Simulation summary

GaAl2Te3 (gallium aluminum telluride) (space group #12), nanosheet, 1-layer | r2SCAN+D3(BJ) | cleavage energy: 0.23 J/m2
Sc8C3Se4O (space group R-3m), neutral Sc vacancy (next to 2 C and 1 O), 32-atom cell | optB88-vdW | density of states within about 0.4 eV of the Fermi energy: 0.161 states/eV per atom
CdSnCl6 (cadmium tin chloride) (space group #148) | SevenNet-l3i5 (machine-learned potential) (remark: without LO-TO splitting) | top zone-centre optical mode: 284 cm⁻¹
EuZnSb2 (europium zinc antimonide) (space group #129) | r2SCAN+rVV10 | Sb 5s-band center vs. E_F (occupied states): -9.48 eV | n(Sb 5p) per atom summed over filled states: 3.7 | Sb 5p-band center vs. E_F (occupied states): -2.88 eV